Computed values

hybrid DFT (HSE06) predicts that a vacancy of Hf next to a vacancy of O in monoclinic HfO2 (space group P21/c) (remark: the host may rearrange around v_Hf–v_O(+2); a lower state of v_Hf–v_O(+2) may be missing; v_Hf(+1) can rearrange into a lower defect; the host may rearrange around v_Hf(+1); a lower state of v_Hf(+1) may be missing) has an E_bind for Fermi level at the host's own trapped hole's level (isolated defects minus complex) of -0.05 eV.
DFT (r2SCAN) gives interstitial F next to interstitial H in wurtzite GaN (space group P63mc) (remark: F_i–H_i(+2) can rearrange into a lower defect; F_i–H_i can rearrange into a lower defect; F_i can rearrange into a lower defect) an E_bind for F_i^{•} + H_i^{•} → (F_i–H_i)^{••} (isolated defects minus complex) of 0.06 eV.
hybrid DFT (HSE06) gives the tin–zirconium complex (Sn_In–Zr_In) in bixbyite In2O3 (space group Ia-3) an E_bind for Fermi level at the host's own trapped hole's level (isolated defects minus complex) of -0.32 eV, an E_bind for Fermi level in the middle of the gap (isolated defects minus complex) of -0.32 eV, an E_bind for Fermi level at the conduction band minimum (isolated defects minus complex) of -0.32 eV and an E_bind for neutral pair from neutral constituents (isolated defects minus complex) of -0.32 eV.
DFT (r2SCAN) gives the aluminum–gallium complex (Al_Zr–Ga_Hf) in Hf1 O4 Zr1 (space group Pc) (atomically ordered alloy) (remark: some electrons of Al_Zr–Ga_Hf(-4) may be the host's own; the host may rearrange around Al_Zr–Ga_Hf(-4); some electrons of Ga_Hf(-3) may be the host's own; the host may rearrange around Ga_Hf(-3)) an E_bind for Al_Zr′ + Ga_Hf′′′ → (Al_Zr–Ga_Hf)′′′′ (isolated defects minus complex) of -0.12 eV.
hybrid DFT (HSE06) predicts that the fluorine–vacancy complex (F_O–V_Zr) in monoclinic ZrO2 (space group P2_1/c) (remark: the host may rearrange around F_O–v_Zr(0); F_O–v_Zr can rearrange into a lower defect; the host may rearrange around v_Zr(-1); v_Zr can rearrange into a lower defect) has an E_bind for F_O^{•} + V_Zr′ → (F_O–V_Zr)^{×} (isolated defects minus complex) of 0.94 eV.
hybrid DFT (HSE06) predicts that C on P's site next to Zn on In's site in zinc-blende InP (space group F-43m) (remark: C_P–Zn_In(+2) can rearrange into a lower defect; the host may rearrange around C_P–Zn_In(+2)) has an E_bind for Fermi level at the valence band maximum (isolated defects minus complex) of 0.28 eV.
hybrid DFT (HSE06) gives the silicon–titanium complex (Si_N–Ti_Si) in β-Si3N4 an E_bind for Si_N^{••} + Ti_Si^{×} + h⁺ → (Si_N–Ti_Si)^{•••} (isolated defects minus complex) of 3.40 eV, an E_bind for Si_N^{••} + Ti_Si^{×} → (Si_N–Ti_Si)^{••} (isolated defects minus complex) of 1.89 eV, an E_bind for Si_N^{•} + Ti_Si^{×} → (Si_N–Ti_Si)^{•} (isolated defects minus complex) of 0.38 eV, an E_bind for Si_N^{•} + Ti_Si′ → (Si_N–Ti_Si)^{×} (isolated defects minus complex) of 1.37 eV and an E_bind for Si_N′ + Ti_Si′ → (Si_N–Ti_Si)′′ (isolated defects minus complex) of -0.21 eV.
PBE0 predicts that the indium–silicon complex (In_Ga–Si_Ga) in β-Ga2O3 (space group C2/m) has an E_bind for In_Ga^{×} + Si_Ga^{•} → (In_Ga–Si_Ga)^{•} (isolated defects minus complex) of 0.08 eV.
hybrid DFT (HSE06) gives C on N's site next to Sc on Al's site in wurtzite AlN (space group P63mc) (remark: C_N–Sc_Al(+4) may not be converged; C_N(+4) may not be converged) an E_bind for C_N^{••••} + Sc_Al^{×} → (C_N–Sc_Al)^{••••} (isolated defects minus complex) of 0.68 eV.
hybrid DFT (HSE06) predicts that the carbon–sulfur complex (C_Si–S_Si) in diamond cubic Si (space group Fd-3m) has an E_bind for Fermi level at the valence band maximum (isolated defects minus complex) of 0.11 eV, an E_bind for Fermi level in the middle of the gap (isolated defects minus complex) of 0.81 eV, an E_bind for Fermi level at the conduction band minimum (isolated defects minus complex) of 1.14 eV and an E_bind for neutral pair from neutral constituents (isolated defects minus complex) of 1.14 eV.
PBE0 predicts that the arsenic–nitrogen complex (As_Ge–N_O) in rutile GeO2 has an E_bind for As_Ge^{•} + N_O^{×} → (As_Ge–N_O)^{•} (isolated defects minus complex) of 0.18 eV and an E_bind for As_Ge^{•} + N_O′ → (As_Ge–N_O)^{×} (isolated defects minus complex) of 0.88 eV.
hybrid DFT (HSE06) predicts that Be on Si's site next to F on C's site in 4H-SiC (space group P63mc) has an E_bind for Be_Si′′ + F_C^{•••} → (Be_Si–F_C)^{•} (isolated defects minus complex) of 4.45 eV and an E_bind for Be_Si′′ + F_C^{•} → (Be_Si–F_C)′ (isolated defects minus complex) of 2.68 eV.
DFT (r2SCAN) gives the fluorine–gallium complex (F_O–Ga_Al) in θ-Al2O3 an E_bind for F_O^{•} + Ga_Al^{×} → (F_O–Ga_Al)^{•} (isolated defects minus complex) of -0.02 eV and an E_bind for F_O′ + Ga_Al^{×} → (F_O–Ga_Al)′ (isolated defects minus complex) of 1.87 eV.
DFT (r2SCAN) predicts that the hafnium–tungsten complex (Hf_In–W_In) in Ga1 In1 O4 Zn1 (space group P2/m) (atomically ordered alloy) has an E_bind for Hf_In^{•} + W_In^{••} → (Hf_In–W_In)^{•••} (isolated defects minus complex) of -0.37 eV and an E_bind for Hf_In^{•} + W_In^{•} → (Hf_In–W_In)^{••} (isolated defects minus complex) of -0.11 eV.
hybrid DFT (HSE06) gives As on Si's site next to B on Si's site in alpha-quartz SiO2 (space group P3221) (remark: the host may rearrange around As_Si–B_Si(-2)) an E_bind for As_Si′ + B_Si′ → (As_Si–B_Si)′′ (isolated defects minus complex) of -0.50 eV.